DFT results

ZrTi2Ni2Pd2As4 in Pm by DFT (r2SCAN) -> C44 70.9 GPa, C55 59.6 GPa, C66 70.4 GPa, C15 3.6 GPa, C25 0.1 GPa, C35 3.9 GPa
Y4Co3Zn in Pmm2 by DFT (r2SCAN) -> C11 105 GPa, C12 52.0 GPa, C13 46.9 GPa, C22 91.7 GPa, C23 52.8 GPa, C33 73.0 GPa
La2MnGaO6 in P2_1/c by r²SCAN+U -> C46 -1.9 GPa
DyTa7O19 in P-6c2 by DFT (r2SCAN) -> C11 285 GPa, C12 234 GPa, C13 99.0 GPa, C33 390 GPa, C44 77.6 GPa
Sr3Pt4Zn7 in C2/m by DFT (r2SCAN) -> C46 -7.9 GPa
CaMoN3 in C2/m by DFT (r2SCAN) -> C11 148 GPa, C12 84.1 GPa, C13 60.9 GPa, C22 225 GPa, C23 98.1 GPa, C33 199 GPa
NbCoRuRh in Pmmm by DFT (r2SCAN) -> C11 356 GPa, C12 213 GPa, C13 210 GPa, C22 308 GPa, C23 154 GPa, C33 366 GPa
Ir4Zn2GaGe in P4/mmm by DFT (r2SCAN) -> C11 379 GPa, C12 182 GPa, C13 181 GPa, C33 373 GPa, C44 94.2 GPa, C66 97.8 GPa